DFT results

1. B2 Se6 Sr1 [#36]: r2SCAN+rVV10 and r2SCAN largest thin-film piezoelectric coefficient e31,f 0.27 C/m2, largest piezoelectric energy harvesting (PEH) figure of merit 1.2 GPa